According to r2SCAN+rVV10, In$_8$As$_7$P (space group F-43m, No. 216) has an average vibrational frequency of the indium atoms of 121 cm^-1, an average vibrational frequency of the arsenic atoms of 174 cm^-1 and an average vibrational frequency of the phosphorus atoms of 278 cm^-1. According to r²SCAN, Rh2P (space group Fm-3m) has an average vibrational frequency of the rhodium atoms of 185 cm^-1 and an average vibrational frequency of the phosphorus atoms of 319 cm^-1. At the r2SCAN+U level, V$_3$O$_2$F$_5$ (space group Immm, No. 71) shows an average vibrational frequency of the vanadium atoms of 297 cm^-1, an average vibrational frequency of the oxygen atoms of 479 cm^-1 and an average vibrational frequency of the fluorine atoms of 318 cm^-1. According to r²SCAN, CaMgSe$_2$ (space group P4/mmm, No. 123) has an average vibrational frequency of the calcium atoms of 201 cm^-1, an average vibrational frequency of the magnesium atoms of 145 cm^-1 and an average vibrational frequency of the selenium atoms of 124 cm^-1. According to r²SCAN, filled skutterudite CeRu4As12 has an average vibrational frequency of the cerium atoms of 72 cm^-1, an average vibrational frequency of the ruthenium atoms of 205 cm^-1 and an average vibrational frequency of the arsenic atoms of 193 cm^-1. At the r2SCAN+U+rVV10 level, Cs$_2$KCoCl$_6$ (space group Immm, No. 71) shows an average vibrational frequency of the cesium atoms of 46 cm^-1, an average vibrational frequency of the potassium atoms of 149 cm^-1, an average vibrational frequency of the cobalt atoms of 187 cm^-1 and an average vibrational frequency of the chlorine atoms of 144 cm^-1. According to r2SCAN+rVV10, As2Se3 (space group C2/m) has an average vibrational frequency of the arsenic atoms of 139 cm^-1 and an average vibrational frequency of the selenium atoms of 130 cm^-1. At the r²SCAN level, Ba$_2$HfZrO$_6$ (space group Fm-3m, No. 225) shows an average vibrational frequency of the barium atoms of 98 cm^-1, an average vibrational frequency of the hafnium atoms of 165 cm^-1, an average vibrational frequency of the zirconium atoms of 235 cm^-1 and an average vibrational frequency of the oxygen atoms of 367 cm^-1. According to r2SCAN+rVV10, Ca$_4$MgTe$_5$ (space group R-3m, No. 166) has an average vibrational frequency of the calcium atoms of 163 cm^-1, an average vibrational frequency of the magnesium atoms of 160 cm^-1 and an average vibrational frequency of the tellurium atoms of 92 cm^-1. According to r2SCAN+rVV10, h-BN has an average vibrational frequency of the boron atoms of 907 cm^-1 and an average vibrational frequency of the nitrogen atoms of 774 cm^-1. According to r2SCAN+rVV10, K$_4$PtAs$_2$ (space group R-3m, No. 166) has an average phonon frequency of 106 cm^-1, a T$_D$ derived from the average phonon frequency of 203 K, a max. phononic bandgap width of 93 cm^-1, a zero-point energy correction of 19.6 meV per atom and a specific heat c$_v$ at 298 K of 0.339 kJ/(kg K). According to r2SCAN+rVV10, InSeS (space group P2$_1$/c, No. 14) has an average vibrational frequency of the indium atoms of 117 cm^-1, an average vibrational frequency of the selenium atoms of 145 cm^-1 and an average vibrational frequency of the sulfur atoms of 230 cm^-1.